DFT results

Mg2 O3 V1 in P-3m1
functional: HSE
remark: without scattering by spins
aa component of the lattice thermal conductivity tensor at room temperature (phonon Boltzmann equation, DFT-HSE06): 32.11 W m⁻¹ K⁻¹
b-axis lattice thermal conductivity at room temperature (HSE06, phonon BTE): 32.11 W m⁻¹ K⁻¹
c-axis lattice thermal conductivity at room temperature from the Boltzmann transport equation with HSE06: 23.77 W m⁻¹ K⁻¹
average lattice thermal conductivity without isotope scattering at room temperature from the Boltzmann transport equation using HSE06: 31.34 W m⁻¹ K⁻¹
lattice contribution to the thermal conductivity at room temperature, maximum over all directions (Boltzmann transport, HSE06): 32.11 W m⁻¹ K⁻¹